Computed values

| crystal | space group | system | functional | result |
|---|---|---|---|---|
| Sr₂CaS₃ | P3̄m1, no. 164 | T = 300 K | r2SCAN+rVV10 | κph 8.3 W/(m·K); kL (no isotope scattering) 8.5 W/(m·K); lattice thermal conductivity of a polycrystal with 100 nm grains 5.2 W/(m·K); lattice contribution to the thermal diffusivity 5.5 mm²/s; constant-volume heat capacity 1.51 MJ/(m³ K); anharmonic linewidth/frequency (heat-capacity-weighted, %) 0.89 |
| Ba₃LaInS₆ | R3̄c, no. 167 | T = 300 K | r2SCAN+rVV10 | a-axis lattice thermal conductivity 1.6 W/(m·K); b-axis lattice thermal conductivity 1.6 W/(m·K); lattice thermal conductivity along [001] 2.4 W/(m·K) |
| CaIn2P2 | P63/mmc | at 600 K | DFT-r2SCAN | a-axis lattice thermal conductivity 3.0 W/(m·K); b-axis lattice thermal conductivity 3.0 W/(m·K); lattice thermal conductivity along [001] 2.6 W/(m·K) |
| Sr2(CN2)F2 | P-3m1 | at 600 K | DFT-r2SCAN | κph 2.0 W/(m·K); kL (no isotope scattering) 2.0 W/(m·K); lattice thermal conductivity of a polycrystal with 100 nm grains 1.8 W/(m·K); lattice contribution to the thermal diffusivity 0.92 mm²/s; constant-volume heat capacity 2.22 MJ/(m³ K); anharmonic linewidth/frequency (heat-capacity-weighted, %) 7.4 |
| Ba₂Cu₂Cd₂S₅ | C2/m, no. 12 | T = 300 K | DFT-r2SCAN | a-axis lattice thermal conductivity 1.1 W/(m·K); b-axis lattice thermal conductivity 2.6 W/(m·K); lattice thermal conductivity along [001] 0.93 W/(m·K) |
| WMo3Se2S6 | P-6m2 | at 600 K | r2SCAN+rVV10 | κph 33 W/(m·K); kL (no isotope scattering) 37 W/(m·K); lattice thermal conductivity of a polycrystal with 100 nm grains 17 W/(m·K); lattice contribution to the thermal diffusivity 16 mm²/s; constant-volume heat capacity 2.13 MJ/(m³ K); anharmonic linewidth/frequency (heat-capacity-weighted, %) 0.48 |
| K₃SbSeS₃ | R3c, no. 161 | T = 300 K | r2SCAN+rVV10 | κph 0.41 W/(m·K); kL (no isotope scattering) 0.42 W/(m·K); lattice thermal conductivity of a polycrystal with 100 nm grains 0.40 W/(m·K); lattice contribution to the thermal diffusivity 0.31 mm²/s; constant-volume heat capacity 1.34 MJ/(m³ K); anharmonic linewidth/frequency (heat-capacity-weighted, %) 6.0 |
| ZrSe2 | P21/m | at 600 K | DFT-r2SCAN | κph 2.6 W/(m·K); kL (no isotope scattering) 2.7 W/(m·K); lattice thermal conductivity of a polycrystal with 100 nm grains 2.0 W/(m·K); lattice contribution to the thermal diffusivity 1.5 mm²/s; constant-volume heat capacity 1.73 MJ/(m³ K); anharmonic linewidth/frequency (heat-capacity-weighted, %) 2.7 |